r2SCAN meta-GGA gives Ga2 S4 Sb1 [#126] an energy separation between the two highest valence bands of 0.00 eV. r2SCAN+rVV10 gives the mercury sulfide HgS [#70] an energy separation between the two highest valence bands of 0.68 eV. r2SCAN+rVV10 predicts that Bi2 Ge2 Te5 [#160] has an energy separation between the two highest valence bands of 0.49 eV. r2SCAN meta-GGA gives MgAgAs-type LuNiSb an energy separation between the two highest valence bands of 0.00 eV. r2SCAN meta-GGA gives the strontium hafnium titanium oxide Sr3Hf2TiO9 [#164] an energy separation between the two highest valence bands of 0.00 eV. r2SCAN meta-GGA gives the barium praseodymium zinc sulfide BaPr2ZnS5 [#140] an energy separation between the two highest valence bands of 0.39 eV. r2SCAN+rVV10 predicts that Na4 Pb1 Se6 Si2 [#5] has an energy separation between the two highest valence bands of 0.65 eV. r2SCAN+rVV10 predicts that Cl5 F1 Ti1 Tl2 [#107] has an energy separation between the two highest valence bands of 0.30 eV.